Computed values

When BaAl2ZrO6 (space group I-42m, No. 121) is calculated with SevenNet-l3i5 (machine-learned potential), the unit cell volume is 220.8 Å³ and the number of formula units Z is 2.
When Bi2O3 (space group R-3c) is calculated with r²SCAN+rVV10, the unit cell volume (hexagonal axes) is 473.7 Å³ and the number of formula units Z is 6.
When SrSn2Bi (space group P4/mmm, No. 123) is calculated with r²SCAN+rVV10, the unit cell volume (Z = 1) is 117.4 Å³.
We ran r²SCAN on Ba2Al (space group C2/m, No. 12) and found that its unit cell volume is 593.8 Å³ and its number of formula units Z is 4.
When RhNiSi4 (space group R-3m, No. 166) is calculated with r²SCAN+rVV10, the unit cell volume (hexagonal axes) is 250.2 Å³ and the number of atoms in the cell is 18.
We ran r²SCAN on Cs3VO(CO3)(O2)2 (space group Cm) and found that its unit cell volume (Z = 2) is 493.5 Å³.
We ran PBEsol on Zn3Hg3Se4Te2 (space group Cm, No. 8) and found that its unit cell volume (Z = 2) is 655.3 Å³.
We ran PET-OMAD-S (machine-learned potential) on Nb5C2N3 (space group Immm, No. 71) and found that its unit cell volume is 215.1 Å³ and its number of atoms in the cell is 20.